Calculated properties

compound & symmetry & functional & calculated onset–gap separation (E_onset − E_gap) [eV] & photon energy hν at the 10 per micron onset of direct absorption [eV] & α_direct at λ = 589 nm [per μm] & theoretical maximum power conversion efficiency of a 0.5 μm thick solar cell from direct absorption [%] \\
\hline
UYSe₄ & C2/m, monoclinic & r2SCAN+rVV10 shifted to the HSE06 gap & 0.16 & 2.30 & 3.4 & 22.8 \\